Simulation summary

With r2SCAN+rVV10, we obtain for CoCaSr (space group C2/m, no. 12) a worst-axis ρ_0λ of 86.6 ×10⁻¹⁶ Ω m².

Calculations on ZnAuMg (space group I4mm, no. 107) with DFT-r2SCAN yield a worst-axis ρ_0λ of 10.4 ×10⁻¹⁶ Ω m².

Calculations on In3Pd2La (space group P6/mmm, no. 191) with DFT-r2SCAN yield a worst-axis ρ_0λ of 15.5 ×10⁻¹⁶ Ω m².

With r2SCAN+U, we obtain for Am4Cr3MgO12 (space group P-1, no. 2) a worst-axis ρ_0λ of 188 ×10⁻¹⁶ Ω m² and a transport spin polarization P_t of 100 %.

With DFT-r2SCAN, we obtain for SnAu2Tm2 (space group P4_2/mnm, no. 136) a worst-axis ρ_0λ of 40.9 ×10⁻¹⁶ Ω m².

With DFT-r2SCAN, we obtain for TiNi2Pd (space group P4/mmm) a worst-axis ρ_0λ of 36.8 ×10⁻¹⁶ Ω m².

With r2SCAN+rVV10, we obtain for AlY6Sb2 (space group P-62m, no. 189) a worst-axis ρ_0λ of 58.3 ×10⁻¹⁶ Ω m² and a transport spin polarization P_t of -3 %.

With DFT-r2SCAN, we obtain for Ta2MgB6 (space group P6/mmm, no. 191) a worst-axis ρ_0λ of 23.7 ×10⁻¹⁶ Ω m².